Simulation summary

r2SCAN gives CaIrAs (Cmcm) an enthalpy of formation of -0.9 eV per atom.